Simulation summary

With r²SCAN+rVV10, we obtain for cubic Ba3AlO [Pm-3m] a distance to the convex hull of 17 meV per atom, an atomization energy per atom of 3.90 eV per atom, an electronic density of states at the Fermi level N(E_F) of 0.69 per eV per atom, a Sommerfeld parameter γ from the bare DOS at E_F of 8.20 mJ/(mol K²) and a density of 4.69 g/cm^3.
Calculations on Y2ZrO5 [Pnma] with DFT (r2SCAN) yield a phonon contribution to the entropy (T = 50 K) of 5.6 J/(mol K), a phonon contribution to the entropy (T = 100 K) of 28.8 J/(mol K), a phonon contribution to the entropy (T = 200 K) of 92.0 J/(mol K), a phonon contribution to the entropy (T = 298 K) of 148.0 J/(mol K), a phonon contribution to the entropy (T = 600 K) of 270.4 J/(mol K) and a phonon contribution to the entropy (T = 1000 K) of 368.0 J/(mol K).
Calculations on tetragonal Sr2SbAs2 [P4/mbm] with r²SCAN+rVV10 yield a distance to the convex hull of 107 meV per atom, an atomization energy per atom of 3.51 eV per atom, an electronic density of states at the Fermi level N(E_F) of 0.56 per eV per atom, a Sommerfeld parameter γ from the bare DOS at E_F of 6.65 mJ/(mol K²), a density of 5.39 g/cm^3 and a formation energy with SOC of -0.953 eV per atom.
With DFT (r2SCAN), we obtain for monoclinic CeDy2TmN4 [P2/m] a distance to the convex hull of 25 meV per atom, an electronic density of states at the Fermi level N(E_F) of 0.44 per eV per atom, a Sommerfeld parameter γ from the bare DOS at E_F of 8.40 mJ/(mol K²), a density of 9.71 g/cm^3 and a net magnetic moment excluding the Dy and Tm 4f moments of 0.50 μB per formula unit.
Calculations on alpha-TiAu with PBEsol+DMFT yield a γ_el of 2.922 mJ/(mol K²).
With PBEsol+DMFT, we obtain for TiNi6Ge6 [P6/mmm] a γ_el of 31.28 mJ/(mol K²).
With DFT (r2SCAN), we obtain for tetragonal La6FeNiIn2 [I4mm] a distance to the convex hull of 124 meV per atom, an atomization energy per atom of 4.03 eV per atom, an electronic density of states at the Fermi level N(E_F) of 0.96 per eV per atom, a Sommerfeld parameter γ from the bare DOS at E_F of 22.7 mJ/(mol K²) and a density of 6.48 g/cm^3.
With r²SCAN+rVV10, we obtain for Sn(SCN)F [Pnma] a phonon contribution to the entropy (T = 50 K) of 24.0 J/(mol K), a phonon contribution to the entropy (T = 100 K) of 59.0 J/(mol K), a phonon contribution to the entropy (T = 200 K) of 112.5 J/(mol K), a phonon contribution to the entropy (T = 298 K) of 150.5 J/(mol K), a phonon contribution to the entropy (T = 600 K) of 225.0 J/(mol K) and a phonon contribution to the entropy (T = 1000 K) of 284.0 J/(mol K).
With DFT (r2SCAN), we obtain for cubic Mg6In2N [Fm-3m] a frequency of the lowest Γ-point optical mode (negative values denote imaginary frequencies) of 90.42 cm^-1, an isotropically averaged linear thermal expansion coefficient (TEC) at 300 K of 17.86 ×10⁻⁶ K⁻¹, a mode-averaged Grüneisen parameter at T = 300 K of 1.500, a constant-pressure heat capacity (Cp) at 300 K of 211.05 J/(mol K) and an entropy (298.15 K) of 267.75 J/(mol K).
With r²SCAN+U, we obtain for SrV2F6 [P-31m] a phonon contribution to the entropy (T = 50 K) of 20.7 J/(mol K), a phonon contribution to the entropy (T = 100 K) of 67.5 J/(mol K), a phonon contribution to the entropy (T = 200 K) of 160.2 J/(mol K), a phonon contribution to the entropy (T = 298 K) of 232.2 J/(mol K), a phonon contribution to the entropy (T = 600 K) of 376.2 J/(mol K) and a phonon contribution to the entropy (T = 1000 K) of 488.7 J/(mol K).
Calculations on SrPtSbO6 [P312] with DFT (r2SCAN) yield a heat capacity C_v at 50 K of 34.2 J/(mol K), a heat capacity C_v at 100 K of 77.4 J/(mol K), a heat capacity C_v at 200 K of 137.7 J/(mol K), a heat capacity C_v at 298 K of 172.8 J/(mol K), a heat capacity C_v at 600 K of 208.8 J/(mol K) and a heat capacity C_v at 1000 K of 218.7 J/(mol K).
Calculations on Na3GaF6 [P21/c] with DFT (r2SCAN) yield a heat capacity C_v at 50 K of 42 J/(mol K), a heat capacity C_v at 100 K of 109 J/(mol K), a heat capacity C_v at 200 K of 185 J/(mol K), a heat capacity C_v at 298 K of 215 J/(mol K), a heat capacity C_v at 600 K of 240 J/(mol K) and a heat capacity C_v at 1000 K of 246 J/(mol K).